Within r²SCAN, EuCuSeF [P4/nmm, no. 129] is found to have a unit cell volume (Z = 2) of 141.7 Å³.
Within r²SCAN, Ca3N2 [R-3c] is found to have a unit cell volume (hexagonal axes, 30 atoms) of 542.7 Å³.
Within r2SCAN0, Ca23CrZr4O32 [P2/m, no. 10] is found to have a volume of the unit cell of 853.8 Å³ and a number of formula units Z of 1.
Within r²SCAN, monoclinic Cu2SiS3 is found to have a cell volume V (Z = 4) of 417.7 Å³.